DFT results

DFT (r2SCAN) predicts that La₂MnN₃ in Immm, #71 (at 300 K) has a median mean free path of heat-carrying phonons of 23 nm, a thermal-conductivity-weighted median phonon group velocity of 3.1 km/s and a median heat-carrier lifetime of 8.3 ps.